First-principles data

r²SCAN run on SrAl2Te4, (100) film, about 12 Å thick (on the ordered crystal's own axes), with S for the outermost Te finished: ionization potential = 5.70 eV
r²SCAN run on Ti7Ba2O16 (R-3), (11-23)-oriented surface, terminated by 2 O over 3 O, from the bulk band edges finished: surface ionization potential = 6.17 eV
r²SCAN run on ordered ZnTe0.5S0.5 (I-42d), (102)-oriented surface finished: surface ionization potential = 5.77 eV
r2SCAN+U run on VNbO4 (C2/m), (110)-oriented surface, terminated by O over O and V, from the bulk band edges finished: surface ionization potential = 5.29 eV
GAM run on SnCs2Br4I2 (I4/mmm), (100)-oriented surface, film 11.9 angstroms in thickness finished: surface ionization potential = 6.12 eV
r²SCAN run on VCoO4 (C2/m), (001)-oriented surface, film 17.8 angstroms in thickness finished: surface ionization potential = 6.22 eV
r²SCAN run on RhSr2F8 (C2/m), (20-1)-oriented surface, terminated by F over F and Sr, from the bulk band edges finished: surface ionization potential = 8.15 eV
r2SCAN+rVV10 run on TlKBr4 (Pnna), (101)-oriented surface, terminated by K over Br, from the bulk band edges finished: surface ionization potential = 6.37 eV
HSE06 run on AlGa2N3 (Imm2), (100)-oriented surface, terminated by AlGa2N3 over AlGa2N3, from the bulk band edges finished: surface ionization potential = 6.61 eV
HSE06 run on Ag3Ga2AlSe6 (I-4), (103) surface, ending in 3 Ag over 3 Se, 3 Ag, 3 Se and 3 Ga, from the bulk band edges finished: surface ionization potential = 5.90 eV
r²SCAN run on TiSi2O6 (C2/c), (100) surface, ending in 2 O over Si, from the bulk band edges finished: surface ionization potential = 8.40 eV
HSE06 run on C8H9CoNO6 (P-1), (010) surface, ending in H over H, O and H, from the bulk band edges finished: surface ionization potential = 5.83 eV
HSE06 run on K2PaF7 (C2/c), (10-1) surface, ending in F over K, from the bulk band edges finished: surface ionization potential = 9.47 eV
r²SCAN run on MgCdSi2As4 (I-4), (110) surface, ending in As over MgSi, from the bulk band edges finished: surface ionization potential = 5.22 eV
r²SCAN run on Cr2Na2O7 (P-1), (011)-oriented surface, terminated by half a plane of O over O, Cr, half a plane of O and Na2CrO3, from the bulk band edges finished: surface ionization potential = 8.18 eV
r²SCAN run on orthorhombic Sr2Ge, (101)-oriented surface, terminated by Sr over Ge, from the bulk band edges finished: surface ionization potential = 2.70 eV
r²SCAN run on MgCdZn2S4 (I-42m), (102) surface finished: surface ionization potential = 6.42 eV
GGA-PBEsol run on ordered CdSe0.8Te0.2 (I-4), (100)-oriented surface, film 9.7 angstroms in thickness finished: surface ionization potential = 5.48 eV
MS2 run on Mg2SeTe (R-3m), (10-10) surface, 10.4 Å film finished: surface ionization potential = 4.42 eV
HSE06 run on InAl3As3Sb (P3m1), (11-20) surface, 10.4 Å film finished: surface ionization potential = 5.39 eV
r2SCAN+U run on Cr2CaO4 (Pnma), (101)-oriented surface, terminated by O over O and Cr, from the bulk band edges finished: surface ionization potential = 5.90 eV
r²SCAN run on Fe5B12N12S5 (C2/m), (001) surface finished: surface ionization potential = 4.83 eV
HSE06 run on W2Ag2O7 (P-1), (010)-oriented surface, terminated by half a plane of O over O, from the bulk band edges finished: surface ionization potential = 8.32 eV
HSE06 run on hexagonal elpasolite CrNaCs2F6, (01-12)-oriented surface, terminated by Cs over F, from the bulk band edges finished: surface ionization potential = 6.09 eV
HSE06 run on TmTlTe2 (R-3m), (0001)-oriented surface, terminated by half a plane of Tl over Te, from the bulk band edges (remark: 4f levels left out) finished: surface ionization potential = 3.23 eV
r²SCAN run on YGaF6 (Fm-3m), (110) surface, ending in 2 F over YGaF2, from the bulk band edges finished: surface ionization potential = 11.93 eV
r²SCAN run on Cd2OSe (I-42d), (101)-oriented surface, terminated by half a plane of Cd over Se, from the bulk band edges finished: surface ionization potential = 5.84 eV
HSE03 run on In4GaP5 (I-4), (100) surface, 13.7 Å film finished: surface ionization potential = 4.78 eV
HSE06 run on anti-Ruddlesden-Popper Ca4P2O, (101)-oriented surface, terminated by CaO over Ca, from the bulk band edges finished: surface ionization potential = 2.83 eV
r2SCAN+rVV10 run on sulvanite-type TaCu3Te4, (100)-oriented surface finished: surface ionization potential = 4.54 eV
r²SCAN run on CdS (R3m), (11-20)-oriented surface, film 4.1 angstroms in thickness finished: surface ionization potential = 6.29 eV; vs expt.: CdS (P63mc): surface ionisation energy 7.21 eV
r²SCAN run on NbO5P (Pnma), (101)-oriented surface finished: surface ionization potential = 8.33 eV